Computed values

Calculations on NbMo in Pm-3m with PBEsol yield a volume of the unit cell (Z = 1) of 32.61 Å³ and a volume per atom of 16.30 Å³.
With LDA, we obtain for TiSnO4 in P63mc a unit cell volume of 306.7 Å³ and a number of atoms in the cell of 12.
Calculations on Ca<sub>3</sub>Y<sub>2</sub>Sb<sub>4</sub> in C222<sub>1</sub> with r2SCAN yield a volume of the conventional unit cell of 2164 Å³, a number of atoms in the cell of 72 and a volume per atom of 30.05 Å³.
Calculations on W<sub>3</sub>MoSi<sub>2</sub>C<sub>6</sub> in P3m1 with MACE-MPA-0 (machine-learned potential) yield a volume of the conventional unit cell of 141.3 Å³, a number of atoms in the cell of 12 and a volume per atom of 11.78 Å³.
Calculations on Ag<sub>2</sub>ZnSiSe<sub>4</sub> in Pmn2<sub>1</sub> with mBEEF yield a volume of the conventional unit cell of 392.8 Å³ and a number of atoms in the cell of 16.
With r2SCAN, we obtain for BeZnSi in F-43m a volume of the unit cell of 174.0 Å³ and a number of formula units Z of 4.
Calculations on wurtzite InP in P63mc with PBE+D3(BJ) yield a cell volume (Z = 2) of 102.3 Å³ and a volume per atom of 25.57 Å³.
With PBEsol, we obtain for double perovskite Ba2MnO6W (remark: not the ground state) a conventional cell volume of 538.3 Å³ and a number of atoms in the cell of 40.
With PET-OMat-S (machine-learned potential), we obtain for Ru4Rh2CoNiAl8 in Cmmm a volume of the unit cell of 421.7 Å³ and a number of formula units Z of 2.
With r2SCAN, we obtain for Ag<sub>2</sub>TlAsS<sub>4</sub> in I222 a unit cell volume of 382.1 Å³, a number of atoms in the cell of 16 and a volume per atom of 23.88 Å³.
Calculations on Zn<sub>3</sub>Si<sub>2</sub>S<sub>7</sub> in C222<sub>1</sub> with r2SCAN yield a cell volume V of 997.4 Å³ and a number of formula units Z of 4.
Calculations on ferroelectric LiNbO<sub>3</sub> in R3c with PET-OMAD-S (machine-learned potential) yield a volume of the unit cell (hexagonal axes) of 315.6 Å³ and a number of atoms in the cell of 30.